Computed values

Calculations on a (001)-oriented Co$_5$Ga$_4$Sb$_2$ surface (C2/m) (slab: large) with RPBE (remark: relaxed again into space group R-3m, with a volume 11% larger than its try's) yield a Cl adsorption energy (RPBE) of -0.02 eV.